compound  symmetry  method  result
PdMgF6  Fm-3m  DFT (r2SCAN)  unit cell volume 466.2 Å³; number of atoms in the cell 32
VSbO4  C2/c  DFT (r2SCAN)  unit cell volume (24 atoms) 318.0 Å³; volume per atom 13.25 Å³
SnSe2  C2221  DFT-PBEsol  unit cell volume (Z = 8) 821.4 Å³
GaCu2BS4  I-4  DFT-PBE  unit cell volume (Z = 2) 266.5 Å³
InCuAg4  P4/mmm  MACE-MPA-0 (machine-learned potential)  unit cell volume 107.7 Å³; number of atoms in the cell 6
TiGeTe  Immm  r2SCAN+rVV10  unit cell volume 241.4 Å³; number of formula units Z 4
B2 AgSc  Pm-3m  PET-OMat-S (machine-learned potential)  unit cell volume (2 atoms) 40.61 Å³
AgLaSrGe  F-43m  vdW-DF-cx  unit cell volume (Z = 4) 430.5 Å³
Zn2Mg4S4TeSe  Cm  hybrid DFT (HSE06)  unit cell volume (Z = 2) 572.2 Å³
CrTi3Zr3N7  Cm  MACE-MPA-0 (machine-learned potential)  unit cell volume 299.5 Å³; number of formula units Z 2
Sb2O11S2  R32  r2SCAN+rVV10  unit cell volume (hexagonal axes) 548.5 Å³; number of formula units Z 3; volume per atom 12.19 Å³
InKO2  P-3m1  DFT-PBEsol  unit cell volume 58.01 Å³; number of atoms in the cell 4; volume per atom 14.50 Å³
NiHfP  Pnma  DFT-PBE  unit cell volume (12 atoms) 167.5 Å³
PbMgS2  R-3m  r2SCAN+rVV10  unit cell volume (hexagonal axes) 261.3 Å³; number of atoms in the cell 12; volume per atom 21.78 Å³
NbC  P3m1  DFT-PBEsol  unit cell volume (6 atoms) 82.01 Å³
Y5B2  P-3m1  DFT (r2SCAN)  unit cell volume (7 atoms) 190.1 Å³; volume per atom 27.16 Å³
4H-ZnS  -  hybrid DFT (HSE06)  unit cell volume (Z = 4) 159.8 Å³
Al5Ni3RhRu  P4mm  DFT-PBEsol  unit cell volume 123.4 Å³; number of atoms in the cell 10; volume per atom 12.34 Å³
Mg4SSe2Te  I-42m  r2SCAN-L  unit cell volume 424.8 Å³; number of formula units Z 2
MgRb2H3F  Immm  DFT (r2SCAN)  unit cell volume 240.7 Å³; number of formula units Z 2
Ru2Hf2La3CaO12  P1  DFT (r2SCAN)  unit cell volume (20 atoms) 259.2 Å³; volume per atom 12.96 Å³
PaSc2Os3  P-3m1  DFT (r2SCAN)  unit cell volume 107.5 Å³; number of formula units Z 1; volume per atom 17.91 Å³
HgCd4S4Te  Imm2  DFT-PBEsol  unit cell volume 533.1 Å³; number of formula units Z 2
MoMnTiO7  P-1  PBE+U  unit cell volume (20 atoms) 289.6 Å³